r2SCAN gives orthorhombic Pb2GaAlS5 (space group Cmc21) a quadrupole coupling size (Al) of 1.28 MHz and a highest NQR line (Al) of 0.370 MHz.